According to r²SCAN+rVV10 shifted to the HSE06 gap, triclinic C8H10N4O4S [P-1] has a calculated onset–gap separation (E_onset − E_gap) of 0.13 eV, a direct absorption edge (α = 10 μm⁻¹) of 3.60 eV, an optical absorption coefficient for vertical transitions at a wavelength of 589 nm of 0.00 per μm and a maximum theoretical PV efficiency for a 0.5-micrometer-thick absorber (direct absorption only) of 9.7 %.

According to r²SCAN+rVV10 shifted to the HSE06 gap, triclinic CsSnSe3 [P-1] has a calculated onset–gap separation (E_onset − E_gap) of 0.36 eV, a direct absorption edge (α = 10 μm⁻¹) of 2.71 eV, an optical absorption coefficient for vertical transitions at a wavelength of 589 nm of 0.00 per μm and a maximum theoretical PV efficiency for a 0.5-micrometer-thick absorber (direct absorption only) of 14.3 %.

According to r²SCAN+U shifted to the HSE06 gap, 2H-strontium cobaltite has a calculated onset–gap separation (E_onset − E_gap) of 0.12 eV, a direct absorption edge (α = 10 μm⁻¹) of 2.91 eV, an optical absorption coefficient for vertical transitions at a wavelength of 589 nm of 0.00 per μm and a maximum theoretical PV efficiency for a 0.5-micrometer-thick absorber (direct absorption only) of 8.3 %.

At the r²SCAN+U shifted to the HSE06 gap level, ZnPaMo2O8 [I-4] shows a calculated onset–gap separation (E_onset − E_gap) of 0.31 eV, a direct absorption edge (α = 10 μm⁻¹) of 2.76 eV, an optical absorption coefficient for vertical transitions at a wavelength of 589 nm of 4.0 per μm and a maximum theoretical PV efficiency for a 0.5-micrometer-thick absorber (direct absorption only) of 21.7 %.

According to r²SCAN shifted to the HSE06 gap, VP4 [C2/c] has a calculated onset–gap separation (E_onset − E_gap) of 0.24 eV, a direct absorption edge (α = 10 μm⁻¹) of 1.53 eV, an optical absorption coefficient for vertical transitions at a wavelength of 589 nm of 31 per μm and a maximum theoretical PV efficiency for a 0.5-micrometer-thick absorber (direct absorption only) of 24.7 %.

At the r²SCAN+U+rVV10 shifted to the HSE06 gap level, monoclinic Cs2LiVI6 [C2/m] shows a calculated onset–gap separation (E_onset − E_gap) of 0.20 eV, a direct absorption edge (α = 10 μm⁻¹) of 3.30 eV, an optical absorption coefficient for vertical transitions at a wavelength of 589 nm of 5.6 per μm and a maximum theoretical PV efficiency for a 0.5-micrometer-thick absorber (direct absorption only) of 18.8 %.

According to r²SCAN shifted to the HSE06 gap, triclinic Sr5Ti2N6 [P-1] has a calculated onset–gap separation (E_onset − E_gap) of 0.54 eV, a direct absorption edge (α = 10 μm⁻¹) of 3.38 eV, an optical absorption coefficient for vertical transitions at a wavelength of 589 nm of 0.00 per μm and a maximum theoretical PV efficiency for a 0.5-micrometer-thick absorber (direct absorption only) of 4.7 %.

According to r²SCAN+rVV10 shifted to the HSE06 gap, monoclinic Cs3Ce2ScS6 [C2/m] has a calculated onset–gap separation (E_onset − E_gap) of 0.09 eV, a direct absorption edge (α = 10 μm⁻¹) of 5.13 eV, an optical absorption coefficient for vertical transitions at a wavelength of 589 nm of 0.00 per μm and a maximum theoretical PV efficiency for a 0.5-micrometer-thick absorber (direct absorption only) of 6.4 %.

At the r²SCAN+rVV10 shifted to the HSE06 gap level, Rb3MnSc3S8 [R-3m] shows a calculated onset–gap separation (E_onset − E_gap) of 0.43 eV, an optical absorption coefficient for vertical transitions at a wavelength of 589 nm of 8.0 per μm and a maximum theoretical PV efficiency for a 0.5-micrometer-thick absorber (direct absorption only) of 24.1 %.

According to r²SCAN+rVV10 shifted to the HSE06 gap, orthorhombic Fr2NiSe2 [Immm] has a calculated onset–gap separation (E_onset − E_gap) of 0.54 eV, a direct absorption edge (α = 10 μm⁻¹) of 3.28 eV, an optical absorption coefficient for vertical transitions at a wavelength of 589 nm of 0.00 per μm and a maximum theoretical PV efficiency for a 0.5-micrometer-thick absorber (direct absorption only) of 8.6 %.

At the r²SCAN+rVV10 shifted to the HSE06 gap level, rhombohedral KInSbH [R3m] shows a calculated onset–gap separation (E_onset − E_gap) of 0.03 eV, a direct absorption edge (α = 10 μm⁻¹) of 1.98 eV, an optical absorption coefficient for vertical transitions at a wavelength of 589 nm of 11 per μm and a maximum theoretical PV efficiency for a 0.5-micrometer-thick absorber (direct absorption only) of 30.3 %.

At the r²SCAN shifted to the HSE06 gap level, trigonal RaPtPoO6 [P312] shows a calculated onset–gap separation (E_onset − E_gap) of 0.39 eV, a direct absorption edge (α = 10 μm⁻¹) of 2.68 eV, an optical absorption coefficient for vertical transitions at a wavelength of 589 nm of 0.00 per μm and a maximum theoretical PV efficiency for a 0.5-micrometer-thick absorber (direct absorption only) of 7.6 %.

At the r²SCAN shifted to the HSE06 gap level, Nb2Rh2GaSb [I-42d] shows a calculated onset–gap separation (E_onset − E_gap) of 0.35 eV, a direct absorption edge (α = 10 μm⁻¹) of 1.89 eV, an optical absorption coefficient for vertical transitions at a wavelength of 589 nm of 24 per μm and a maximum theoretical PV efficiency for a 0.5-micrometer-thick absorber (direct absorption only) of 22.9 %.

According to r²SCAN+rVV10 shifted to the HSE06 gap, Ag2PoI4 [I4/m] has a calculated onset–gap separation (E_onset − E_gap) of 0.24 eV, a direct absorption edge (α = 10 μm⁻¹) of 2.99 eV, an optical absorption coefficient for vertical transitions at a wavelength of 589 nm of 0.00 per μm and a maximum theoretical PV efficiency for a 0.5-micrometer-thick absorber (direct absorption only) of 11.5 %.

According to r²SCAN shifted to the HSE06 gap, TlAgO(SeO4) [C2/c] has a calculated onset–gap separation (E_onset − E_gap) of 0.17 eV, a direct absorption edge (α = 10 μm⁻¹) of 4.15 eV, an optical absorption coefficient for vertical transitions at a wavelength of 589 nm of 0.80 per μm and a maximum theoretical PV efficiency for a 0.5-micrometer-thick absorber (direct absorption only) of 16.7 %.

At the r²SCAN shifted to the HSE06 gap level, trigonal Sr4ScRh2O9 [P321] shows a calculated onset–gap separation (E_onset − E_gap) of 0.00 eV, a direct absorption edge (α = 10 μm⁻¹) of 1.85 eV, an optical absorption coefficient for vertical transitions at a wavelength of 589 nm of 2.1 per μm and a maximum theoretical PV efficiency for a 0.5-micrometer-thick absorber (direct absorption only) of 25.7 %.

According to r²SCAN shifted to the HSE06 gap, CsNaRu2O8 [C2/m] has a calculated onset–gap separation (E_onset − E_gap) of 0.02 eV, a direct absorption edge (α = 10 μm⁻¹) of 2.57 eV, an optical absorption coefficient for vertical transitions at a wavelength of 589 nm of 0.66 per μm and a maximum theoretical PV efficiency for a 0.5-micrometer-thick absorber (direct absorption only) of 15.9 %.

According to r²SCAN+rVV10 shifted to the HSE06 gap, orthorhombic CaAu2SiTe4 [I222] has a calculated onset–gap separation (E_onset − E_gap) of 0.94 eV, a direct absorption edge (α = 10 μm⁻¹) of 2.49 eV, an optical absorption coefficient for vertical transitions at a wavelength of 589 nm of 1.7 per μm and a maximum theoretical PV efficiency for a 0.5-micrometer-thick absorber (direct absorption only) of 14.6 %.

At the r²SCAN shifted to the HSE06 gap level, monoclinic CaRh3O6 [P21/m] shows a calculated onset–gap separation (E_onset − E_gap) of 0.09 eV, a direct absorption edge (α = 10 μm⁻¹) of 1.42 eV, an optical absorption coefficient for vertical transitions at a wavelength of 589 nm of 5.9 per μm and a maximum theoretical PV efficiency for a 0.5-micrometer-thick absorber (direct absorption only) of 30.5 %.

At the r²SCAN+rVV10 shifted to the HSE06 gap level, orthorhombic Y3AlSe6 [Cmc21] shows a calculated onset–gap separation (E_onset − E_gap) of 0.20 eV, a direct absorption edge (α = 10 μm⁻¹) of 3.50 eV, an optical absorption coefficient for vertical transitions at a wavelength of 589 nm of 0.00 per μm and a maximum theoretical PV efficiency for a 0.5-micrometer-thick absorber (direct absorption only) of 6.9 %.

According to r²SCAN+rVV10 shifted to the HSE06 gap, rhombohedral Tl3PaU3S8 [R-3m] has a calculated onset–gap separation (E_onset − E_gap) of 0.20 eV, a direct absorption edge (α = 10 μm⁻¹) of 0.94 eV, an optical absorption coefficient for vertical transitions at a wavelength of 589 nm of 15 per μm and a maximum theoretical PV efficiency for a 0.5-micrometer-thick absorber (direct absorption only) of 17.5 %.

At the r²SCAN shifted to the HSE06 gap level, rhombohedral Li3Sc3TiSe8 [R-3m] shows a calculated onset–gap separation (E_onset − E_gap) of 0.04 eV, a direct absorption edge (α = 10 μm⁻¹) of 2.20 eV, an optical absorption coefficient for vertical transitions at a wavelength of 589 nm of 8.8 per μm and a maximum theoretical PV efficiency for a 0.5-micrometer-thick absorber (direct absorption only) of 32.1 %.

According to r²SCAN+rVV10 shifted to the HSE06 gap, monoclinic Tl3Sc2CrSe6 [C2/m] has a calculated onset–gap separation (E_onset − E_gap) of 0.66 eV, a direct absorption edge (α = 10 μm⁻¹) of 2.43 eV, an optical absorption coefficient for vertical transitions at a wavelength of 589 nm of 6.8 per μm and a maximum theoretical PV efficiency for a 0.5-micrometer-thick absorber (direct absorption only) of 12.0 %.

At the r²SCAN+U shifted to the HSE06 gap level, triclinic Li4Mn5O10 [P-1] shows a calculated onset–gap separation (E_onset − E_gap) of 0.24 eV, a direct absorption edge (α = 10 μm⁻¹) of 3.45 eV, an optical absorption coefficient for vertical transitions at a wavelength of 589 nm of 0.00 per μm and a maximum theoretical PV efficiency for a 0.5-micrometer-thick absorber (direct absorption only) of 5.6 %.

According to r²SCAN shifted to the HSE06 gap, monoclinic HoAuO3 [P21/m] (remark: 4f levels left out) has a calculated onset–gap separation (E_onset − E_gap) of 0.42 eV, a direct absorption edge (α = 10 μm⁻¹) of 3.61 eV, an optical absorption coefficient for vertical transitions at a wavelength of 589 nm of 0.00 per μm and a maximum theoretical PV efficiency for a 0.5-micrometer-thick absorber (direct absorption only) of 4.7 %.

At the r²SCAN+rVV10 shifted to the HSE06 gap level, monoclinic Rb2SrNpTe4 [P2/m] shows a calculated onset–gap separation (E_onset − E_gap) of 0.33 eV, a direct absorption edge (α = 10 μm⁻¹) of 1.75 eV, an optical absorption coefficient for vertical transitions at a wavelength of 589 nm of 13 per μm and a maximum theoretical PV efficiency for a 0.5-micrometer-thick absorber (direct absorption only) of 22.4 %.

At the r²SCAN+rVV10 shifted to the HSE06 gap level, rhombohedral Bi2TeSe2 [R3m] shows a calculated onset–gap separation (E_onset − E_gap) of 0.30 eV, a direct absorption edge (α = 10 μm⁻¹) of 1.71 eV, an optical absorption coefficient for vertical transitions at a wavelength of 589 nm of 35 per μm and a maximum theoretical PV efficiency for a 0.5-micrometer-thick absorber (direct absorption only) of 21.9 %.

According to r²SCAN shifted to the HSE06 gap, orthorhombic Ra2CmO4 [Pbam] has a calculated onset–gap separation (E_onset − E_gap) of 0.15 eV, a direct absorption edge (α = 10 μm⁻¹) of 1.89 eV, an optical absorption coefficient for vertical transitions at a wavelength of 589 nm of 5.4 per μm and a maximum theoretical PV efficiency for a 0.5-micrometer-thick absorber (direct absorption only) of 23.9 %.

According to r²SCAN+rVV10 shifted to the HSE06 gap, trigonal Bi2Se2IBr [P3m1] has a calculated onset–gap separation (E_onset − E_gap) of 0.11 eV, a direct absorption edge (α = 10 μm⁻¹) of 2.50 eV, an optical absorption coefficient for vertical transitions at a wavelength of 589 nm of 2.0 per μm and a maximum theoretical PV efficiency for a 0.5-micrometer-thick absorber (direct absorption only) of 22.8 %.

According to r²SCAN+rVV10 shifted to the HSE06 gap, rhombohedral Tb7CoI12 [R-3] (remark: 4f levels left out) has a calculated onset–gap separation (E_onset − E_gap) of 0.08 eV, a direct absorption edge (α = 10 μm⁻¹) of 1.19 eV, an optical absorption coefficient for vertical transitions at a wavelength of 589 nm of 6.6 per μm and a maximum theoretical PV efficiency for a 0.5-micrometer-thick absorber (direct absorption only) of 18.8 %.

According to r²SCAN shifted to the HSE06 gap, YAg3S3 [R-3] has a calculated onset–gap separation (E_onset − E_gap) of 0.04 eV, a direct absorption edge (α = 10 μm⁻¹) of 2.75 eV, an optical absorption coefficient for vertical transitions at a wavelength of 589 nm of 0.00 per μm and a maximum theoretical PV efficiency for a 0.5-micrometer-thick absorber (direct absorption only) of 16.0 %.

According to r²SCAN+rVV10 shifted to the HSE06 gap, tetragonal Cd2AsBr [I-42d] has a calculated onset–gap separation (E_onset − E_gap) of 0.12 eV, a direct absorption edge (α = 10 μm⁻¹) of 2.59 eV, an optical absorption coefficient for vertical transitions at a wavelength of 589 nm of 6.6 per μm and a maximum theoretical PV efficiency for a 0.5-micrometer-thick absorber (direct absorption only) of 28.8 %.